{"formula": "AgAs2NaTe4", "sg": "C2/m", "xc": "r2SCAN+rVV10", "energy above competing phases [meV/atom]": 42}